Calculated properties

| Compound | Space group | Case | Method | Remark | Result |
|---|---|---|---|---|---|
| film of P-4m2 HgCdTe2 (001) [zincblende (100)] on Fm-3m PbTe (100) | - | - | r²SCAN+rVV10 | - | work of separation 0.46 J/m^2; shortest interfacial contact distance 3.36 Å; interface dipole Δ -0.10 eV |
| CaSc2MoO6 | P1 | - | r²SCAN+U | - | theoretical smallest direct gap 1.82 eV |
| CdSnF6 | R-3 | electrons | r²SCAN with spin–orbit coupling | - | max. power factor/τ (T = 300 K) 3.1 ×10¹⁰ W/(m K² s); max. power factor/τ (T = 600 K) 8.5 ×10¹⁰ W/(m K² s); max. power factor/τ (T = 900 K) 15 ×10¹⁰ W/(m K² s) |
| AlBN2 | Pmn21 | - | M06-2X | - | theoretical direct band gap 8.915 eV |
| largely disordered Zn3Hf on amorphous HfO2 with 4.5 O/nm² between them | - | - | DFT-r2SCAN | a learned potential made the glass | vacuum work function of the separated metal slab 4.686 eV |
| Ca2GaGeN | P21/m | at 600 K | DFT-r2SCAN | - | single-grain lattice thermal conductivity κl (a axis, 100 nm grain) 1.5 W/m·K; lattice thermal conductivity κL of an individual 100 nm crystallite along the b axis 1.9 W/m·K; lattice thermal conductivity κL of an individual 100 nm crystallite along the c axis 0.82 W/m·K |
| Ba2PtZn3 | Fmmm | - | DFT-r2SCAN | - | Fermi-level DOS projected onto Ba 5d orbitals (per eV per Ba atom) 0.79; Fermi-level DOS projected onto Pt 5d orbitals (per eV per Pt atom) 0.16; Fermi-level DOS projected onto Zn 3d orbitals (per eV per Zn atom) 0.006 |
| B3 MgS | - | r2SCAN-optimized structure | r²SCAN with independent particles and HSE06's gap, where absorption reaches 1 per μm | - | theoretical Eg^opt 4.54 eV |